YLa₃O₆ [Ia3̄]
functional: DFT-r2SCAN
formation energy per atom: -3.7 eV per atom

SnCo₂Zr₂ [Cmmm]
functional: DFT-r2SCAN
softest optical mode frequency at q = 0 (negative if unstable): 89.73 1/cm